ZrIn3 (space group I4/mmm), biaxial ε∥ = +2.4%, (001) plane
functional: PET-MAD-S 1.6 (machine-learned potential)
lowest optical phonon at the zone centre (negative if imaginary): 83.07 cm⁻¹

Cs2UCl7 (space group C2/c)
functional: r2SCAN+U
magnetisation: 0.034 T